r2SCAN+rVV10 predicts that orthorhombic C3H4AgN3 [Pna21] has a conduction-band density-of-states effective mass of 1.3 m0, an effective DOS N_c (T = 300 K) of 3.9e+19 cm^-3, an energy separation to the next conduction band of 0.47 eV, a hole eff. mass of 4.8 m0, a valence-band density-of-states effective mass of 16 m0 and an effective valence band density of states (300 K) of 1.6e+21 cm^-3.

HSE predicts that a Gd substitutional on Ni in CdI2-type nickel(IV) oxide (remark: further charges may be stable; 4f levels left out) has a (+2/+1) level relative to the valence band maximum of 1.40 eV, a (+2/+1) level's depth below the conduction band minimum of 1.08 eV, a (+1/−1) level relative to the valence band maximum of 1.51 eV and a (+1/−1) level's depth below the conduction band minimum of 0.97 eV.

HSE predicts that triclinic C4H20B6N2O14 [P-1] has a computed band gap of 7.39 eV.

r2SCAN + spin-orbit coupling predicts that electrons in the conduction band of orthorhombic barium metaniobate (BaNb2O6) [Pmma] has an absolute Seebeck coefficient S(T = 300 K) at doping level N = 1e+18 cm⁻³ of -560 uV/K, an absolute Seebeck coefficient S(T = 300 K) at doping level N = 1e+19 cm⁻³ of -362 uV/K, an absolute Seebeck coefficient S(T = 300 K) at doping level N = 1e+20 cm⁻³ of -170 uV/K and an absolute Seebeck coefficient S(T = 300 K) at doping level N = 1e+21 cm⁻³ of -34 uV/K.